| formula | space group | method | remark | result |
|---|---|---|---|---|
| Sn2IF3 | C2221 | r2SCAN | signs depend on the cell's orientation | d14 coefficient -13.1 pC/N; d25 coefficient -1.4 pC/N; d36 coefficient 7.8 pC/N |
| Cu4Ga3AlSe8 | P1, triclinic | r2SCAN | signs depend on the cell's orientation | d31 coefficient 0.1 pC/N; d32 coefficient 0.1 pC/N; d33 coefficient -0.2 pC/N; d34 coefficient 0.1 pC/N; d35 coefficient -0.2 pC/N; d36 coefficient -0.1 pC/N |
| BPSe4 | I-4, tetragonal | r2SCAN | signs depend on the cell's orientation | d14 coefficient -2.2 pC/N; d15 coefficient 2.0 pC/N; d31 coefficient -0.1 pC/N; d36 coefficient 1.3 pC/N |
| Gd3Lu5O12 | P1, triclinic | r²SCAN and HSE06 | signs depend on the cell's orientation | d21 coefficient -0.1 pC/N; d22 coefficient -0.1 pC/N; d23 coefficient 0.3 pC/N; d24 coefficient 0.1 pC/N; d25 coefficient 0.1 pC/N; d26 coefficient 0.3 pC/N |
| KSmGeSe4 | P21, monoclinic | r²SCAN+rVV10 and r²SCAN | signs depend on the cell's orientation | d14 coefficient 0.9 pC/N; d16 coefficient -2.4 pC/N; d21 coefficient 1.7 pC/N; d22 coefficient 4.9 pC/N; d23 coefficient -4.3 pC/N; d25 coefficient 2.4 pC/N |
| CrVAsO6 | P42nm, tetragonal | r²SCAN+U and HSE06 | signs depend on the cell's orientation | d15 coefficient -3.3 pC/N; d31 coefficient -0.8 pC/N; d33 coefficient 1.4 pC/N |
| RbBrO3 | R3m, rhombohedral | r2SCAN | signs depend on the cell's orientation | d15 coefficient -20.2 pC/N; d22 coefficient 3.7 pC/N; d31 coefficient 2.7 pC/N; d33 coefficient -24.1 pC/N |
| Sr6AlMo3O14 | C2, monoclinic | r²SCAN+U and HSE06 | signs depend on the cell's orientation | d14 coefficient 1.9 pC/N; d16 coefficient 0.5 pC/N; d21 coefficient -0.1 pC/N; d22 coefficient -0.7 pC/N; d23 coefficient 0.0 pC/N; d25 coefficient 0.4 pC/N |
| Bi3FeO7 | P21 | r²SCAN+U and PBEsol+U | signs depend on the cell's orientation | d14 coefficient -0.3 pC/N; d16 coefficient -7.7 pC/N; d21 coefficient 2.6 pC/N; d22 coefficient -8.0 pC/N; d23 coefficient -1.8 pC/N; d25 coefficient 0.3 pC/N |
| Gd5Y11O24 | P1, triclinic | r²SCAN and HSE06 | signs depend on the cell's orientation | d21 coefficient 0.0 pC/N; d22 coefficient -0.2 pC/N; d23 coefficient 0.0 pC/N; d24 coefficient 0.0 pC/N; d25 coefficient 0.0 pC/N; d26 coefficient 0.1 pC/N |
| CaY2MoO6 | P1, triclinic | r²SCAN+U and HSE06 | signs depend on the cell's orientation | d21 coefficient 0.3 pC/N; d22 coefficient 0.3 pC/N; d23 coefficient 0.4 pC/N; d24 coefficient -0.6 pC/N; d25 coefficient 0.9 pC/N; d26 coefficient 3.4 pC/N |
| ZnNiCr4S8 | F-43m, cubic | r²SCAN and HSE06 | signs depend on the cell's orientation | d14 coefficient 4.8 pC/N |
| BaSi6ON8 | Imm2, orthorhombic | r2SCAN | signs depend on the cell's orientation | d15 coefficient 4.0 pC/N; d24 coefficient -4.2 pC/N; d31 coefficient 3.9 pC/N; d32 coefficient -2.9 pC/N; d33 coefficient 1.7 pC/N |
| MgGaAlTeSe3 | P1, triclinic | r²SCAN+rVV10 and r²SCAN | signs depend on the cell's orientation | d21 coefficient 0.1 pC/N; d22 coefficient -0.2 pC/N; d23 coefficient 0.2 pC/N; d24 coefficient -1.0 pC/N; d25 coefficient -3.9 pC/N; d26 coefficient 0.7 pC/N |
| ZnCr2O7 | P21, monoclinic | r2SCAN | signs depend on the cell's orientation | d14 coefficient 0.6 pC/N; d16 coefficient -1.6 pC/N; d21 coefficient -5.7 pC/N; d22 coefficient 15.7 pC/N; d23 coefficient 2.1 pC/N; d25 coefficient -2.1 pC/N |
| Gd2Ge2O7 | P1 | r²SCAN and HSE06 | signs depend on the cell's orientation | d31 coefficient -1.5 pC/N; d32 coefficient 2.6 pC/N; d33 coefficient -1.1 pC/N; d34 coefficient 4.6 pC/N; d35 coefficient -0.8 pC/N; d36 coefficient 3.0 pC/N |
| CeHf7O16 | P1, triclinic | r2SCAN | signs depend on the cell's orientation | d11 coefficient 2.8 pC/N; d12 coefficient -5.5 pC/N; d13 coefficient -1.6 pC/N; d14 coefficient 1.0 pC/N; d15 coefficient 3.7 pC/N; d16 coefficient -1.0 pC/N |
| Y2Ag2Te3Se | Cm | r²SCAN+rVV10 and r²SCAN | signs depend on the cell's orientation | d11 coefficient 2.5 pC/N; d12 coefficient -0.6 pC/N; d13 coefficient -1.6 pC/N; d15 coefficient -0.8 pC/N; d24 coefficient -3.7 pC/N; d26 coefficient -4.1 pC/N |
| TiAuGa | F-43m, cubic | r2SCAN | signs depend on the cell's orientation | d14 coefficient 4.1 pC/N |
| La3AuSiS7 | P63, hexagonal | r2SCAN | signs depend on the cell's orientation | d14 coefficient 2.9 pC/N; d15 coefficient 7.0 pC/N; d31 coefficient 4.5 pC/N; d33 coefficient -6.8 pC/N |
| BaSrCu2Se2F2 | P4mm | r2SCAN | signs depend on the cell's orientation | d15 coefficient -4.5 pC/N; d31 coefficient -1.6 pC/N; d33 coefficient 1.7 pC/N |
| CaMg3(CO3)4 | R32 | r2SCAN | signs depend on the cell's orientation | d11 coefficient 4.9 pC/N; d14 coefficient -10.2 pC/N |
| V9S8 | P1, triclinic | r²SCAN+U and HSE06 | signs depend on the cell's orientation | d21 coefficient -0.9 pC/N; d22 coefficient -1.5 pC/N; d23 coefficient -0.1 pC/N; d24 coefficient -3.9 pC/N; d25 coefficient 2.5 pC/N; d26 coefficient 1.1 pC/N |
| KLiSi2O5 | P21, monoclinic | r2SCAN | signs depend on the cell's orientation | d14 coefficient 0.6 pC/N; d16 coefficient 0.8 pC/N; d21 coefficient 0.4 pC/N; d22 coefficient -3.0 pC/N; d23 coefficient -0.6 pC/N; d25 coefficient 4.6 pC/N |